DFT results

Calculations on cubic NdSe(100) deposited on tetragonal TaO2(100) with r2SCAN+rVV10 yield a work of separation of 1.24 J/m^2, a closest atomic contact across the interface of 2.27 angstrom and a contact potential difference Φ(NdSe) − Φ(TaO2) of -2.00 eV.

With DFT-r2SCAN, we obtain for hexagonal palladium monotelluride (+2.4% strain applied along the [1-100] axis) a minimum optical phonon frequency ω_min at the Γ point (imaginary modes negative) of 60.24 1/cm.

With r2SCAN+rVV10 shifted to the HSE06 gap, we obtain for tetragonal PmTeCl [P4/nmm] an index of refraction at 589 nm for light polarized perpendicular to the c-axis of 3.24 and a refractive index along the c axis at 589 nm of 2.94.

With DFT-r2SCAN, we obtain for CaPdTe [P63mc] a calculated bandgap of 0.0 eV.

With DFT-PBEsol, we obtain for rhombohedral ZrHgS2 [R-3m] a minimum optical phonon frequency ω_min at the Γ point (imaginary modes negative) of 21.84 1/cm.

With r2SCAN+rVV10, we obtain for monoclinic Mn2TaS6 [C2/m] a single-axis rms displacement u_rms (Mn, 0 K) of 0.045 angstrom, a single-axis rms displacement u_rms (Ta, 0 K) of 0.038 angstrom and a single-axis rms displacement u_rms (S, 0 K) of 0.051 angstrom.

With DFT-r2SCAN, we obtain for NiCu3 [R-3m] a total magnetic moment per atom of 0.1 Bohr magnetons per atom.

Calculations on triclinic Ca2CoPtO6 [P-1] with r2SCAN+U yield an ω_p of 1.05 eV, a Fermi-surface rms average of v_F of 0.95 ×10⁵ m/s, a bulk resistivity × electron mean free path of 46.6 ×10⁻¹⁶ Ω m², a plasma frequency along the direction where it is lowest of 0.64 eV, a largest intraband plasma frequency of 1.31 eV and a resistivity scaling figure of merit ρλ for the best axis of 31.0 ×10⁻¹⁶ Ω m².